compound & symmetry & theory & computed minimum vertical gap between the valence and conduction bands [eV] & theoretical density [g/cm3] & formation energy ΔE$_{cp}$ relative to the most competing phases [meV per atom] \\
\hline
Ba2CuTeO6 & I4/mmm & r2SCANh & 2.66 & 6.91 & -19 \\